DFT results

Calculations on ZnGa2GeN4 (I-42m) with HSE06 hybrid DFT yield a minimum vertical separation between the two lowest conduction bands near the CBM (HSE06, up to 5 eV) of 1.41 eV.